Computed values

(1 0 0) AgCs2Sb surface (Cmcm) | r2SCAN | surface ionization energy: 1.72 eV
tetragonal silver tetraiodomercurate(II), (1 1 0) surface, a half layer of AgI2 termination above I, from the bulk band edges | r2SCAN+rVV10 | surface ionization energy: 6.47 eV
(11-20) AgScTe2 surface (P-3m1), 10.4-Å-thick slab | r2SCAN | surface ionization energy: 5.34 eV
(1 0 0) xenotime yttrium orthophosphate surface (I41/amd) | r2SCAN+rVV10 | surface ionization energy: 7.56 eV
(0 0 1) PdPb2Cl6 surface (P21/c), 16.1-Å-thick slab | rev-vdW-DF2 | surface ionization energy: 6.25 eV
(3 3 -1) Cd2MgTe3 surface (Cc), Cd2MgTe3 termination above Cd2MgTe3, from the bulk band edges | HSE06 | surface ionization energy: 5.98 eV
(0 0 1) BiLi9Sb2 surface (Immm), 13.9-Å-thick slab | WC | surface ionization energy: 3.61 eV
(1 1 0) ZnCd2O3 surface (Imm2), a half layer of Cd termination above O, from the bulk band edges | HSE06 | surface ionization energy: 5.83 eV
RbSO2F (P21/m), (001) surface, ending in F over S, from the bulk band edges | HSE06 | surface ionization energy: 7.17 eV
(0 1 0) Zn2TeSe surface (Cm), Zn2TeSe termination above Zn2TeSe, from the bulk band edges | HSE06 | surface ionization energy: 5.77 eV
Rb2Ba4Sr2Ti7O20Cl2 (Fmm2), (100) surface | r2SCAN+rVV10 | surface ionization energy: 6.40 eV
(0 0 1) AlZnAg2F7 surface (Imma), F termination above 2 F, from the bulk band edges | HSE06 | surface ionization energy: 8.18 eV
MgBi2O6 (P42/mnm), (001) surface, 19.6 Å film | PBEsol+D3(BJ) | surface ionization energy: 6.60 eV
(20-21) Mg3Yb4H14 surface (P-62m), 4 H (out of 5 H) termination above H, from the bulk band edges | r2SCAN | surface ionization energy: 3.23 eV
(0 0 1) SnVO5P surface (P-1), a half layer of SnO termination above O, from the bulk band edges | HSE06 | surface ionization energy: 5.55 eV
(1 0 0) β-magnesium sulphate surface, a half layer of Mg termination above 3 O, from the bulk band edges | HSE06 | surface ionization energy: 8.34 eV
C4H14Br4N2Pb (P-1), (001) surface, ending in half a plane of Pb over 2 Br, 2 H, 2 H and 2 N, from the bulk band edges | r2SCAN+rVV10 | surface ionization energy: 5.21 eV
(1 1 0) BiGa8As7 surface (F-43m), Ga termination above Ga2As4, from the bulk band edges | HSE06 | surface ionization energy: 4.95 eV
Ca3Ga2P4 (C2/c), (100) surface, ending in half a plane of Ca over P, from the bulk band edges | HSE06 | surface ionization energy: 2.52 eV
(1 0 0) Ta2Nd2O7Cl2 surface (C2/m), Cl (out of OCl) termination above Nd, O (out of OCl) and O, from the bulk band edges | HSE06 (remark: 4f levels left out) | surface ionization energy: 8.82 eV
(1 3 0) MnRaS2 surface (Cmcm), spin-restricted | r2SCAN+rVV10 | surface ionization energy: 3.89 eV
(1 1 0) Ba3Sb2O surface (Pbam), Ba termination above O, from the bulk band edges | r2SCAN+rVV10 | surface ionization energy: 3.52 eV
(0 0 1) Ru2Lu5O12 surface (C2/m), a half layer of Ru termination above 2 O, from the bulk band edges | r2SCAN | surface ionization energy: 5.82 eV
(0001) Ca10V3O24P3F2 surface (P-6), a half layer of Ca termination above 3 O, from the bulk band edges | r2SCAN | surface ionization energy: 6.27 eV